First-principles data

NdFeO3 (space group Pnma) (at 600 K) was studied in r2SCAN+U, where its ω at 50% κph accumulation equals 63 1/cm and its ω at 90% κph accumulation equals 253 1/cm.

Within r2SCAN+U, CaMn(BO3)2 (space group No. 148) (at a temperature of 600 K) is found to have an ω at 50% κph accumulation of 103 1/cm and an ω at 90% κph accumulation of 275 1/cm.